Computed values

Formula	Symmetry	Case	Functional	Remark	Result
tetragonal intermetallic Fe8Al	I4/mmm	-	r2SCAN meta-GGA	-	largest atomic moment 2.77 μB; magnetisation 2.24 T; size of the spin polarisation at Fermi level 47 %; lead of parallel spins over the best other order 220 meV per magnetic atom
Ba2Ag2TeSeF2	P4mm	-	r2SCAN meta-GGA	-	electron density of states mass 0.33 m_e; effective density of conduction states at 300 K 4.9e+18 per cm³; distance to the next conduction band 0.80 eV; hole mass 0.78 m_e; hole density of states mass 2.8 m_e; effective density of valence states at 300 K 1.2e+20 per cm³
monoclinic Mg2Ge2As3P	C2	-	r2SCAN meta-GGA	signs depend on the cell's orientation	electrons' part of the Pockels coefficient (r61) 3.75 pm/V; electrons' part of the Pockels coefficient (r43) -3.62 pm/V; electrons' part of the Pockels coefficient (r32) -3.46 pm/V; electrons' part of the Pockels coefficient (r12) 3.57 pm/V; electrons' part of the Pockels coefficient (r41) -3.05 pm/V; electrons' part of the Pockels coefficient (r63) -2.66 pm/V
Ba2Ca2P2Se	I4/mmm	-	r2SCAN + SOC	The undoped crystal's own electrons and holes change the coefficient by 10 μV/K or more up to 10¹⁸ per cm³ at 600 K and up to 10¹⁹ at 900 K, and the second set's often at heavier doping and lower temperature too. Those values, of which some even have their sign reversed, hang on the gap, and on giving electrons and holes the same relaxation time. r2SCAN usually makes a gap too narrow. HSE06 gives these bands a gap of 1.00 eV	undoped Seebeck coefficient (a, 600 K) -482 μV/K; undoped Seebeck coefficient (a, 900 K) -347 μV/K; undoped Seebeck coefficient (c, 600 K) 578 μV/K; undoped Seebeck coefficient (c, 900 K) 438 μV/K
tetragonal Be2SnSiP4	I-4	(001)-plane biaxial strain: +1%	r2SCAN meta-GGA	-	lattice constant a 5.315 Å; lattice constant c 10.46 Å; density 3.245 g/cm³; mean distance to the nearest neighbour 2.239 Å; shortest distance from P to its first shell of neighbours 2.182 Å; longest distance from P to its first shell of neighbours 2.496 Å
orthorhombic intermetallic ScPd2	Fddd	-	DFT (PBEsol)	-	density of states within about 0.2 eV of the Fermi level 0.477 states/eV per atom; Drude plasma energy (mean over directions) 3.659 eV; resistivity times mean free path, ρλ (mean over directions) 18.53 10⁻¹⁶ Ω m²
monoclinic C8H3Cl2CuNO4	P21/c	-	r2SCAN+rVV10	-	formation energy -0.33 eV per atom
orthorhombic intermetallic TaTi2W3	Amm2	-	PET-OMAD-S (machine-learned potential)	-	shear modulus (Hill average) 50.35 GPa; Young's modulus (Hill average) 138.9 GPa; Poisson's ratio (Hill average) 0.380; longitudinal speed of sound in a polycrystal 4.260 km/s; transverse speed of sound in a polycrystal 1.876 km/s; elastic Debye temperature 250.1 K
orthorhombic strontium lead germanide Sr2PbGe2 (100)	Cmmm	8.1 Å thick	HSE06 hybrid DFT	-	density of states within about 0.2 eV of the Fermi level 0.582 states/eV per atom
orthorhombic MgNiMnO(PO4)2	Pnma	-	r2SCAN+U	-	other spins edge below the valence band top 0.13 eV; other spins edge above the conduction band bottom 1.53 eV
C40 TaGe2	-	-	r2SCAN meta-GGA	-	interband ε2 (3 eV) 27; interband ε2 (5 eV) 17
tetragonal aluminum vanadium oxide AlVO4	I-4	silicon dopant on an aluminum site (Si_Al)	r2SCAN with HSE06 band edges	further charges may be stable	zero phonon line (hole capture at charge 0) 3.72 eV; relaxation energy (hole capture at charge 0) 0.46 eV; mean phonon energy (hole capture at charge 0) 118 meV; classical barrier to nonradiative capture (hole capture at charge 0) 5.80 eV; emission peak if radiative (hole capture at charge 0) 3.26 eV; emission width at 300 K (hole capture at charge 0) 0.55 eV
BaGa12O19	P63mc	-	r2SCAN meta-GGA	-	rms displacement along one axis at 0 K (Ba) 0.034 Å; rms displacement along one axis at 0 K (Ga) 0.036 Å; rms displacement along one axis at 0 K (O) 0.051 Å
ordered Hf0.5Zr0.5O2	Pc	scandium dopant on a hafnium site paired with a scandium dopant on a hafnium site (Sc_Hf–Sc_Hf), atomically ordered alloy	HSE06 hybrid DFT	the host may rearrange around Sc_Hf–Sc_Hf(+1)	net spin moment (charge +1) 1 μB
trigonal intermetallic CaLa3Al8	P3m1	-	r2SCAN meta-GGA	-	states at the Fermi level per eV per atom of its element (Ca 3d) 0.50; states at the Fermi level per eV per atom of its element (La 5d) 0.76; states at the Fermi level per eV per atom of its element (La 4f) 0.10; states at the Fermi level per eV per atom of its element (Al 3p) 0.33
trigonal W3MoSe6S2	P3m1	-	HSE06 + SOC	-	undoped Seebeck coefficient (600 K) -169 μV/K; undoped Seebeck coefficient (900 K) -127 μV/K
hexagonal Ti2AlC (0001) on tetragonal Mn2Au (110)	-	-	r2SCAN+rVV10	-	shortest distance across 2.60 Å
orthorhombic Tl2CuCl2F2	Cmce	-	r2SCAN+U+rVV10	-	sizes of spin moments (with spin-orbit coupling, Cu) 0.70 μB
BiPO4	P21/m	-	r2SCAN shifted to the HSE06 gap + SOC	-	onset of direct absorption at 1 per μm 4.74 eV; computed onset above band gap 0.10 eV; onset of direct absorption at 10 per μm 4.89 eV; direct absorption at 589 nm 0.00 per μm; efficiency of an ideal solar cell 0.5 μm thick by direct absorption 0.0 %
F-43m BN(110) on P63mc InN(10-10)	-	-	r2SCAN+rVV10	-	work of separation 1.23 J/m²; shortest distance across 1.60 Å; interface dipole 1.22 eV
monoclinic scandium nickel germanide Sc2NiGe2	C2/m	-	r2SCAN meta-GGA	-	bulk modulus 115 GPa
triclinic Fe3(H2)4(PO4)2	P-1	-	r2SCAN+rVV10	-	computed band gap 0.00 eV
tetragonal intermetallic BaZnBi2	P4/nmm	-	r2SCAN+rVV10	-	formation energy -0.62 eV per atom
triclinic C16H6Cl14Si2	P-1	-	r2SCAN+rVV10	-	computed band gap 3.95 eV
C7H7IO3	P21/c	-	r2SCAN+rVV10	-	computed least direct gap with spin-orbit coupling 4.10 eV
cubic ScN (100) on rhombohedral KNdTe2 (10-14)	-	-	r2SCAN+rVV10	-	work of separation 0.58 J/m²; shortest distance across 2.62 Å; interface dipole -0.79 eV
monoclinic In3GaTe2Se2	Pm	two-dimensional structure, number of layers: 1	HSE06+D3	-	cleavage energy 0.17 J/m²
Hf6AgAs2	P-62m	-	r2SCAN meta-GGA	-	states at the Fermi level per eV per atom of its element (Hf 5d) 0.82; states at the Fermi level per eV per atom of its element (Ag 4d) 0.14; states at the Fermi level per eV per atom of its element (As 4s) 0.011; states at the Fermi level per eV per atom of its element (As 4p) 0.091
orthorhombic Ba2SbN3	Cmc21	-	r2SCAN meta-GGA	-	computed band gap 1.67 eV
cubic copper manganese indium selenide CuMn4InSe8	F-43m	-	r2SCAN meta-GGA	-	magnetic moment 1.14 μB per atom
tetragonal intermetallic LaAu2Ga2	I4/mmm	-	r2SCAN meta-GGA	-	density of states within about 0.2 eV of the Fermi level 0.497 states/eV per atom
hexagonal intermetallic ZnGaAl2	P63/mmc	-	r2SCAN meta-GGA	-	electrons per atom (filled shells, Al 3p) 2.3; band centre from the Fermi level (filled shells, Al 3p) -4.74 eV